Computed values

orthorhombic bismuth selenide (Pnma), F dopant on a Se site (FSe), 4c site (0.22, 0.25, 0.3); DFT-HSE06; transition level ε(1+/0) measured from the VBM: 1.53 eV; donor ionization energy (1+/0): 0.00 eV
a-Al₂₅Hf₁₂.₅O₆₂.₅, Sb dopant on a Hf site (SbHf), site-to-site average; DFT-r2SCAN (remark: the same calculation in HSE06 failed its lab check; a learned potential made the glass); transition level ε(1+/0) measured from the VBM: 2.30 eV; acceptor ionization energy (0/1−): 1.77 eV; transition level ε(1+/1−) measured from the VBM: 2.03 eV